Computed values

Within r2SCAN+rVV10, amorphous Sn77Ge23 oxide (remark: a learned potential made the glass) is found to have a glass-limit thermal conductivity at 300 K from Cahill's formula of 0.94 W m⁻¹ K⁻¹, a Cahill–Pohl κ$_{min}$ in the high-temperature limit of 1.1 W m⁻¹ K⁻¹, a longitudinal wave velocity of 5.08 km/s and a S-wave velocity of 2.64 km/s.

Within r2SCAN+rVV10, glassy tantalum germanium titanium oxide (Ta$_{0.52}$Ge$_{0.26}$Ti$_{0.22}$O$_{2.26}$) (remark: a learned potential made the glass) is found to have a glass-limit thermal conductivity at 300 K from Cahill's formula of 0.82 W m⁻¹ K⁻¹, a Cahill–Pohl κ$_{min}$ in the high-temperature limit of 0.88 W m⁻¹ K⁻¹, a longitudinal wave velocity of 4.18 km/s and a S-wave velocity of 2.40 km/s.

Within r2SCAN+rVV10, glassy Te-As (42 at.% As, balance Te) (remark: a learned potential made the glass; its conductivities tend to be high) is found to have a glass-limit thermal conductivity at 300 K from Cahill's formula of 0.25 W m⁻¹ K⁻¹, a Cahill–Pohl κ$_{min}$ in the high-temperature limit of 0.25 W m⁻¹ K⁻¹, a longitudinal wave velocity of 2.20 km/s and a S-wave velocity of 1.18 km/s.

Within r2SCAN+rVV10, glassy Se-Ge-In (15 at.% Ge and 13 at.% In, balance Se) (remark: a learned potential made the glass; its conductivities tend to be high) is found to have a glass-limit thermal conductivity at 300 K from Cahill's formula of 0.27 W m⁻¹ K⁻¹, a Cahill–Pohl κ$_{min}$ in the high-temperature limit of 0.28 W m⁻¹ K⁻¹, a longitudinal wave velocity of 2.30 km/s and a S-wave velocity of 1.23 km/s.